Simulation summary

## Mg$_4$Ga$_2$N (I4$_1$/amd, No. 141)
DFT (PBEsol) results
cell volume V: 450.6 Å³
number of atoms in the cell: 28

## LaNbSn$_2$ (Pmmm, No. 47)
r2SCAN meta-GGA results
cell volume V: 865.9 Å³
number of atoms in the cell: 32

## BaPb$_2$ (P$\bar{3}$m1, No. 164)
PBEsol+D3(BJ) results
cell volume V: 103.4 Å³
number of atoms in the cell: 3

## CSi2 (P3m1)
GFN1-xTB (tight binding) results
remark: doubtful: it relaxed to a cell whose proportions differ from the given one's by over 8%
cell volume V: 173.3 Å³
number of formula units Z: 4
volume per atom: 14.45 Å³

## SrIr2 (Fd-3m)
r2SCAN meta-GGA results
cell volume V (24 atoms): 456.5 Å³

## Mg$_2$HfZrCu$_4$ (P4/mmm, No. 123)
PET-MAD-S 1.6 (machine-learned potential) results
cell volume V: 127.0 Å³
number of atoms in the cell: 8

## VRu3Te6 (R-3)
r2SCAN meta-GGA results
cell volume V (hexagonal axes): 675.6 Å³
number of formula units Z: 3
volume per atom: 22.52 Å³

## Sb$_2$Se$_2$Te (R$\bar{3}$m, No. 166)
r²SCAN+D3(BJ) results
cell volume V (hexagonal axes): 431.9 Å³
number of atoms in the cell: 15

## ordered InSe$_{0.75}$S$_{0.25}$ (P3m1, No. 156)
PBE+D3(BJ) results
cell volume V: 227.5 Å³
number of atoms in the cell: 8

## Hf$_2$NbTiO$_8$ (P$\bar{4}$2m, No. 111)
DFT (PBEsol) results
cell volume V: 125.5 Å³
number of atoms in the cell: 12

## W$_3$MoAl$_2$C$_2$ (P3m1, No. 156)
r²SCAN+SOC results
cell volume V (8 atoms): 105.3 Å³

## RbTlAu2S2 (Amm2)
r²SCAN+rVV10 results
cell volume V (12 atoms): 330.6 Å³

## NaCaLaI$_6$ (P312, No. 149)
AM05 results
cell volume V: 370.4 Å³
number of formula units Z: 1

## Nb6RhIr (Pm-3)
r2SCAN meta-GGA results
cell volume V: 136.6 Å³
number of atoms in the cell: 8
volume per atom: 17.07 Å³

## NbOIBr$_2$ (C2, No. 5)
r²SCAN+D3(BJ) results
cell volume V: 566.8 Å³
number of atoms in the cell: 20

## Ba2Ge (Pnma)
r²SCAN+rVV10 results
cell volume V: 456.7 Å³
number of atoms in the cell: 12

## Sc$_2$Rh$_5$GeB$_2$ (P4/mbm, No. 127)
r2SCAN meta-GGA results
cell volume V (20 atoms): 262.8 Å³

## Fe$_3$Sn$_4$ (C2/m, No. 12)
r2SCAN meta-GGA results
cell volume V: 266.7 Å³
number of atoms in the cell: 14

## SrHfIrAl (F$\bar{4}$3m, No. 216)
vdW-DF3-opt1 results
cell volume V: 302.6 Å³
number of atoms in the cell: 16

## RbLi2BiCl6 (R-3)
SevenNet-l3i5 (machine-learned potential) results
cell volume V (hexagonal axes): 932.4 Å³
number of atoms in the cell: 30

## YMnO$_3$ (R3, No. 146)
r²SCAN+U results
cell volume V (hexagonal axes): 346.8 Å³
number of formula units Z: 6

## FeCuCo$_2$Mn$_2$Ni$_2$ (P4mm, No. 99)
r2SCAN meta-GGA results
cell volume V: 93.05 Å³
number of atoms in the cell: 8
volume per atom: 11.63 Å³

## NaGaS$_2$ (P$\bar{3}$m1, No. 164)
rSCAN results
cell volume V (Z = 1): 74.06 Å³

## SnSi$_2$O$_6$ (C2, No. 5)
DFT (PBEsol) results
cell volume V: 254.7 Å³
number of atoms in the cell: 18
volume per atom: 14.15 Å³